First-principles data

Formula & Method & Remark & Result \\
\hline
NiCl$_2$(0001)/MnPS$_3$(001) & r2SCAN+rVV10 & - & work of separation W$_{sep}$ 0.26 J/m²; shortest nearest-neighbor distance across the interface 3.67 Å; interfacial dipole energy -0.03 eV \\
LaPt$_2$(111)/PdCoO$_2$(0001) & r2SCAN+rVV10 & - & work of separation W$_{sep}$ 4.78 J/m²; shortest nearest-neighbor distance across the interface 2.13 Å; Φ(film) − Φ(substrate) -4.42 eV \\
CuScO$_2$(11-22)/Ge(110), fit 2 & r2SCAN+rVV10 & - & work of separation W$_{sep}$ 1.39 J/m²; shortest nearest-neighbor distance across the interface 1.84 Å; interfacial dipole energy -0.665 eV \\
Ti$_2$AlN(0001)/TeO$_3$(01-12) & r2SCAN+rVV10 & this method failed a lab check: work of separation & work of separation W$_{sep}$ 10.18 J/m² \\
Cu(111)/hexagonal ZnS(0001)A [4H polytype] & r2SCAN+rVV10 & this method failed a lab check: work of separation & work of separation W$_{sep}$ 1.31 J/m² \\
Ta$_2$GaC(0001)/Sr$_2$Ge(100) & r2SCAN+rVV10 & this method failed a lab check: work of separation & work of separation W$_{sep}$ 1.51 J/m² \\
KSmS$_2$(0001)/Sr$_2$GeSe$_4$(010) & r2SCAN+rVV10 & - & work of separation W$_{sep}$ 0.72 J/m²; shortest nearest-neighbor distance across the interface 2.95 Å; interfacial dipole energy -1.91 eV \\
TiGa$_3$(001)/Cu$_2$ZnGeTe$_4$(001) & r2SCAN+rVV10 & this method failed a lab check: work of separation & work of separation W$_{sep}$ 1.72 J/m² \\
cubic GeTe(100)/BiSe$_2$(100) & r2SCAN+rVV10 & - & work of separation W$_{sep}$ 0.48 J/m²; shortest nearest-neighbor distance across the interface 2.71 Å \\
NaF(100)/Sc$_2$Si$_2$O$_7$(110) & r2SCAN+rVV10 & - & work of separation W$_{sep}$ 0.815 J/m²; shortest nearest-neighbor distance across the interface 2.19 Å; interfacial dipole energy -2.00 eV \\
Y$_2$Ti$_2$O$_7$(110)/tetragonal BaTiO$_3$(110) & r2SCAN+rVV10 & - & work of separation W$_{sep}$ 1.30 J/m²; shortest nearest-neighbor distance across the interface 1.77 Å; interfacial dipole energy -0.0646 eV \\
β-MoTe$_2$(001)/Ti$_2$O(01-11) & r2SCAN+rVV10 & - & work of separation W$_{sep}$ 1.26 J/m²; shortest nearest-neighbor distance across the interface 2.65 Å; Φ(film) − Φ(substrate) 1.19 eV \\
Im-3m Mo(100) on Fm-3m HfN(100), fit 2 & r2SCAN+rVV10 & - & work of separation W$_{sep}$ 3.02 J/m²; shortest nearest-neighbor distance across the interface 2.45 Å; Φ(film) − Φ(substrate) 1.68 eV \\
Ru$_4$Si$_3$(001)/Ga$_2$Te$_5$(101) & r2SCAN+rVV10 & this method failed a lab check: work of separation & work of separation W$_{sep}$ 1.94 J/m² \\
Ir$_4$Si$_5$(001)/Ag(100) & r2SCAN+rVV10 & - & work of separation W$_{sep}$ 2.23 J/m²; shortest nearest-neighbor distance across the interface 2.38 Å; Φ(film) − Φ(substrate) 0.09 eV \\
Cu$_2$O(111)/AlGaN$_2$(010) [wurtzite (10-10)] & r2SCAN+rVV10 & - & work of separation W$_{sep}$ 2.25 J/m²; shortest nearest-neighbor distance across the interface 1.89 Å; interfacial dipole energy 0.12 eV \\